DFT results

r2SCAN gives Mg₃Rh₂In (Cmmm, #65) a mean Bader basin volume (Mg) of 6.1 Å³, a mean Bader basin volume (Rh) of 29.2 Å³ and a mean Bader basin volume (In) of 25.0 Å³.

r2SCAN gives SrMgIr₂Ga₂ (P3̄m1, #164) a states at the Fermi level per eV per atom of its element (Sr 4d) of 0.27, a states at the Fermi level per eV per atom of its element (Ir 5d) of 0.31, a states at the Fermi level per eV per atom of its element (Ga 4s) of 0.049 and a states at the Fermi level per eV per atom of its element (Ga 4p) of 0.36.

r2SCAN predicts that ErNiSn (Pnma, #62) has a shear modulus of 47.3 GPa, a Young's modulus of 123 GPa, a Poisson ratio of 0.30, a density of 9.70 g/cm³, a hydrostatic bulk modulus of 101 GPa and a universal anisotropy index of 0.42.

r2SCAN with HSE06 band edges predicts that Mo on the Hf site in ferroelectric orthorhombic HfO₂ has an emission width at 300 K (electron capture at charge +1) of 0.66 eV.